crystal  symmetry  method  ε(0)
Rb2NaIrCl6  #225  r2SCAN  7.0